First-principles data

Calculations on tetragonal Al3In (I4/mmm) with DFT-LDA yield a volume of the conventional unit cell of 145.1 Å³ and a number of atoms in the cell of 8.
Calculations on cubic TiNb3Li4 (Im-3m) with DFT (PBE) yield a volume of the conventional unit cell of 246.3 Å³ and a number of atoms in the cell of 16.
With MS0, we obtain for In3SbAs2 (I-4m2) a volume of the conventional unit cell of 367.5 Å³, a number of formula units Z of 2 and a volume per atom of 30.62 Å³.
Calculations on Ca3GeO5 (P-43m) with DFT-LDA yield a volume of the conventional unit cell of 124.1 Å³ and a number of atoms in the cell of 9.